Calculated properties

monoclinic Sr3Nb4O8Te in No. 11 | DFT-r2SCAN | unit-cell volume 500.8 Å³ | number of atoms in the cell 32
monoclinic BeCd2Te3 in No. 9 | HISS | conventional cell volume 718.5 Å³ | number of atoms in the cell 24
tetragonal CaMg6Ga2 in No. 123 | DFT-r2SCAN | volume of the conventional unit cell (9 atoms) 204.2 Å³
LaB12Sn in P4/mmm | DFT-PBEsol | unit cell volume (Z = 1) 143.4 Å³
rhombohedral GeSiO3 in No. 148 | HSE06+D3 | unit cell volume (hexagonal axes, 30 atoms) 358.5 Å³ | volume per atom 11.95 Å³
BaCaTiO4 in I4mm | LDA+U | unit cell volume 188.3 Å³ | number of atoms in the cell 14
ZrCoCu2 in Fmmm | DFT-HSE06 | volume of the unit cell 216.1 Å³ | number of formula units Z 4 | volume per atom 13.50 Å³
B11 TiCu | MACE-MPA-0 (machine-learned potential) | volume of the conventional unit cell 57.64 Å³ | number of atoms in the cell 4